[r2SCAN] Ba3Sc2TeO9 (space group P63mc): formation energy = -2.98 eV per atom
[r²SCAN+rVV10] tetragonal CaSnSe2 (space group P4/mmm, no. 123): density = 4.98 g/cm³, energy above competing phases = 24 meV/atom, cohesive energy = 4.15 eV/atom, states at Fermi level = 0.00 per eV per atom
[r2SCAN] hexagonal MnFe3 (space group P63/mmc, no. 194): mean Bader basin volume (Mn) = 11.3 Å³, mean Bader basin volume (Fe) = 12.2 Å³
[MACE-MPA-0 (machine-learned potential)] tetragonal CaMg2Au2 (space group I4/mmm, no. 139): volume = 22.8 Å³ per atom
[r²SCAN+rVV10 with HSE06 band edges] Pnma ScAlO3(001) on a P-3m1 SrMg2N2(10-11) substrate: valence offset (film less substrate) = -3.29 eV, conduction offset (film less substrate) = 0.30 eV
[PBEsol] tetragonal Sc2MoGa5 (space group I4mm, no. 107): elastic constant C33 = 191.0 GPa, elastic constant C44 = 55.45 GPa, Poisson's ratio (Hill average) = 0.326, longitudinal speed of sound in a polycrystal = 5.015 km/s, transverse speed of sound in a polycrystal = 2.546 km/s, elastic Debye temperature = 335.4 K
[r2SCAN] orthorhombic CuAu5 (space group Amm2, no. 38): permittivity at 633 nm (ε1) = -8.2, permittivity at 633 nm (ε2) = 7.3
[r²SCAN+SOC] cubic barium titanate (space group Pm-3m, no. 221), hole carriers: highest power factor over relaxation time (300 K) = 39 ×10¹⁰ W/(m K² s), highest power factor over relaxation time (600 K) = 76 ×10¹⁰ W/(m K² s), highest power factor over relaxation time (900 K) = 100 ×10¹⁰ W/(m K² s)